Formula & Space group & Method & Remark & Result \\
\hline
CsKNaBi & P-3m1, #164 & r2SCAN+rVV10 & - & energy above hull 9 meV/atom; cohesive energy 1.87 eV/atom; density 3.94 g/cm³; formation energy with spin-orbit coupling -0.521 eV/atom \\
C16H32CuN14O6 & P-1 & r2SCAN+rVV10 & - & energy above hull 162 meV/atom; cohesive energy 4.44 eV/atom; density 1.60 g/cm³ \\
C11H19N3O3 & P1, #1 & r2SCAN+rVV10 & - & energy above hull 133 meV/atom; cohesive energy 4.52 eV/atom; density 1.35 g/cm³ \\
C6H12N2O4Pd & P-1, #2 & r2SCAN+rVV10 & - & energy above hull 128 meV/atom; cohesive energy 4.47 eV/atom; density 2.27 g/cm³ \\
Mg4W2O9 & C2/c & r2SCAN+U & - & energy above hull 64 meV/atom; density 6.30 g/cm³ \\
BaLuAgSe3 & Cmcm, #63 & r2SCAN+rVV10 & - & energy above hull 0.0 meV/atom; cohesive energy 4.77 eV/atom; density 6.99 g/cm³ \\
CH6Cl3PZn & P1, #1 & r2SCAN+rVV10 & - & energy above hull 0.0 meV/atom; cohesive energy 3.18 eV/atom; density 2.09 g/cm³ \\
Ag2Ga2Se3S & C2, #5 & r2SCAN & - & energy above hull 2 meV/atom; cohesive energy 3.31 eV/atom; density 5.42 g/cm³ \\
C8H14CdCl2N6O2 & P-1, #2 & r2SCAN+rVV10 & - & energy above hull 132 meV/atom; cohesive energy 4.42 eV/atom; density 2.05 g/cm³ \\
HfZrN2I2 & Pmm2, #25 & r2SCAN+rVV10 & - & energy above hull 1 meV/atom; cohesive energy 5.87 eV/atom; density 6.36 g/cm³; formation energy with spin-orbit coupling -1.664 eV/atom \\
SnHSe2 & Pm, #6 & r2SCAN+rVV10 & - & energy above hull 130 meV/atom; cohesive energy 3.01 eV/atom; density 4.64 g/cm³; formation energy with spin-orbit coupling -0.199 eV/atom \\
CsBa2At5 & Immm, #71 & r2SCAN+rVV10 & - & energy above hull 36 meV/atom; density 5.88 g/cm³; formation energy with spin-orbit coupling -1.600 eV/atom \\
Na2CuU2S6 & C2/c, #15 & r2SCAN & - & energy above hull 41 meV/atom; cohesive energy 4.62 eV/atom; density 4.76 g/cm³; formation energy with spin-orbit coupling -1.472 eV/atom \\
RaInIO6 & P312, #149 & r2SCAN & - & energy above hull 0.0 meV/atom; cohesive energy 3.96 eV/atom; density 6.19 g/cm³; formation energy with spin-orbit coupling -1.483 eV/atom \\
Ce6Am4O19 & Cm, #8 & r2SCAN & Two compounds that might be among its lowest competing phases, Ce5Am3O12 (structure by analogy, space group I2_12_12_1, with 40 atoms in its primitive cell) and Ce5Am11O24 (structure by analogy, space group P1, with 40 atoms in its primitive cell), went uncalculated, so the energy above the hull may be too low & energy above hull 14 meV/atom \\
C9H15N3O & P-1 & r2SCAN+rVV10 & - & energy above hull 143 meV/atom; cohesive energy 4.52 eV/atom; density 1.35 g/cm³ \\
Cs2Ac2ZrSe6 & C2/m, #12 & r2SCAN+rVV10 & - & energy above hull 68 meV/atom; cohesive energy 4.77 eV/atom; density 5.16 g/cm³; formation energy with spin-orbit coupling -1.916 eV/atom \\
Y5O4(SeO3)2Cl3 & C2/m, #12 & r2SCAN & - & energy above hull 5 meV/atom; cohesive energy 5.74 eV/atom; density 4.47 g/cm³ \\
Sr2SiSe4 & Ama2, #40 & r2SCAN+rVV10 & - & energy above hull 10 meV/atom; cohesive energy 4.40 eV/atom; density 4.36 g/cm³ \\
MgGeSb2 & I-42d & r2SCAN+rVV10 & - & energy above hull 94 meV/atom; cohesive energy 2.98 eV/atom; density 4.55 g/cm³; formation energy with spin-orbit coupling -0.112 eV/atom \\
NaGaSi2O6 clinopyroxene & - & r2SCAN & - & energy above hull 0.0 meV/atom; cohesive energy 5.72 eV/atom; density 3.89 g/cm³ \\
CaC2O4 & C2/m, #12 & r2SCAN & - & energy above hull 70 meV/atom; cohesive energy 6.06 eV/atom; density 1.94 g/cm³ \\
Cs4CeAc3Se8 & R-3m & r2SCAN+rVV10 & - & energy above hull 4 meV/atom; cohesive energy 4.62 eV/atom; density 5.51 g/cm³; formation energy with spin-orbit coupling -2.077 eV/atom \\
Na2NiS2 & Cmc21, #36 & r2SCAN & - & energy above hull 0.0 meV/atom; cohesive energy 3.51 eV/atom; density 3.02 g/cm³ \\
K5H3F2 & C2/m, #12 & r2SCAN & - & energy above hull 6 meV/atom; cohesive energy 2.64 eV/atom; density 1.90 g/cm³ \\
Cs2SbH & Pnma & r2SCAN+rVV10 & - & energy above hull 4 meV/atom; cohesive energy 2.13 eV/atom; density 3.45 g/cm³; formation energy with spin-orbit coupling -0.462 eV/atom \\
PbOsF6 & P-1, #2 & r2SCAN & - & energy above hull 76 meV/atom; cohesive energy 4.16 eV/atom; density 6.73 g/cm³; formation energy with spin-orbit coupling -2.099 eV/atom \\
CaNp(PO4)2 & C2, #5 & r2SCAN & - & energy above hull 36 meV/atom; cohesive energy 6.01 eV/atom; density 5.14 g/cm³; formation energy with spin-orbit coupling -3.011 eV/atom \\
NaCaTiTaO6 & Pc, #7 & r2SCAN & - & energy above hull 12 meV/atom; cohesive energy 6.45 eV/atom; density 5.64 g/cm³; formation energy with spin-orbit coupling -3.160 eV/atom \\
Cs2CaPaS4 & P2/m, #10 & r2SCAN+rVV10 & - & energy above hull 0.0 meV/atom; cohesive energy 4.82 eV/atom; density 4.61 g/cm³; formation energy with spin-orbit coupling -1.948 eV/atom \\
RbZnTiCl6 & C2 & r2SCAN+U+rVV10 & - & energy above hull 32 meV/atom; density 2.71 g/cm³ \\
TlMnBr4 & P-1 & r2SCAN+U+rVV10 & - & energy above hull 120 meV/atom; density 5.28 g/cm³; formation energy with spin-orbit coupling -0.840 eV/atom \\